Computed values

Task: estimate the DFT-r2SCAN result for RuSc₃Si₃ [No. 12].
Answer: states at the Fermi level per eV per atom of its element (Sc 3d) 0.61, states at the Fermi level per eV per atom of its element (Ru 4d) 0.38 and states at the Fermi level per eV per atom of its element (Si 3p) 0.16

Task: estimate the DFT-PBEsol result for Ca3Mg4Sc [P4/mmm].
Answer: density of states within about 0.2 eV of the Fermi level 0.954 states/eV per atom

Task: estimate the DFT-r2SCAN result for Ti₂Pb₂K₂O₇ [No. 147].
Answer: shear modulus 19 GPa and Young's modulus 49 GPa

Task: estimate the DFT-r2SCAN result for a (101̄0)-oriented surface of BaB₃F₁₂ [No. 176] (F (out of 3 F) termination above F) (remark: The work function lies outside the usual range, so it may be wrong).
Answer: work function 9.40 eV

Q: What does RPBE give for the (110) surface of Ni5Zn8 [I-43m] (remark: relaxed again to a volume 8% larger than its try's)?
A: The adsorption energy of H by RPBE is -0.43 eV, the adsorption energy of OH by RPBE is -0.11 eV and the adsorption energy of H less that of OH by RPBE is -0.32 eV.

Q: What does r2SCAN+U shifted to the HSE06 gap give for CeBi2MnO6 [R3]?
A: The refractive index at long wavelengths is 2.32, the electronic permittivity is 5.38, the refractive index at 589 nm is 2.45, the birefringence at long wavelengths is 0.024, the birefringence at 589 nm is 0.023 and the onset of direct absorption at 1 per μm is 2.73 eV.

Q: What does r2SCAN+rVV10 give for Y4CuTeSe2 [P2/m]?
A: The wavelength (dip in reflectance) is 460 nm and the reflectance (dip in reflectance) is 24 %.

Task: estimate the r2SCAN+U shifted to the HSE06 gap result for PdNiF₅ [No. 2].
Answer: refractive index at long wavelengths 1.95, electronic permittivity 3.80, refractive index at 589 nm 2.18, birefringence at long wavelengths 0.605, birefringence at 589 nm 1.061 and onset of direct absorption at 1 per μm 2.89 eV

Task: estimate the DFT-HSE06 result for ErPaN2Se [I4mm] (remark: 4f levels left out).
Answer: calculated least direct gap 2.67 eV, calculated band gap with spin-orbit coupling 2.30 eV and calculated least direct gap with spin-orbit coupling 2.38 eV

Task: estimate the r2SCAN with spin–orbit coupling result for Pa₂O₂SeS₂ [No. 166].
Answer: r2SCAN gap with the coupling 0.61 eV

Task: estimate the B3PW91 result for Mg2SeTe [R-3m] (at 1 GPa).
Answer: calculated band gap 1.64 eV

Task: estimate the DFT-r2SCAN result for OsCo₁₀B₃ [No. 225].
Answer: density 9.71 g/cm³, cohesive energy 5.32 eV/atom and states at Fermi level 0.57 per eV per atom

Q: What does r2SCAN+U ΔSCF, scaled to measurement give for Ca₂O₂F₂ [No. 12]?
A: The estimated energy of Ce³⁺'s lowest 4f-5d absorption is 3.07 eV.

Task: estimate the r2SCAN with spin–orbit coupling result for n-type carriers in MgPTe₃ [No. 12] (remark: The undoped crystal's own electrons and holes change the coefficient by 10 μV/K or more up to 10¹⁸ per cm³ at 900 K, and the second set's often at heavier doping and lower temperature too. Those values hang on the gap, and on giving electrons and holes the same relaxation time. r2SCAN usually makes a gap too narrow. HSE06 gives these bands a gap of 1.44 eV).
Answer: Seebeck coefficient at 900 K (doping 1e+18 per cm³) -595 μV/K, Seebeck coefficient at 900 K (doping 1e+19 per cm³) -461 μV/K, Seebeck coefficient at 900 K (doping 1e+20 per cm³) -271 μV/K and Seebeck coefficient at 900 K (doping 1e+21 per cm³) -110 μV/K

Q: What does DFT-r2SCAN give for Sn₃PtSr₂ [No. 8]?
A: The formation energy is -0.73 eV/atom.

Q: What does DFT-r2SCAN give for the interface between crystalline Ta₃TiN₄ and HfO₂ (remark: a learned potential made the glass; this method failed its lab check)?
A: The effective work function is 5.234 eV.